As2Ga5P3 (I-4m2, No. 119) | LDA | unit cell volume 413.5 Å³ | number of formula units Z 2
AlH3 (R-3c) | PBE | unit cell volume (hexagonal axes) 205.2 Å³ | number of formula units Z 6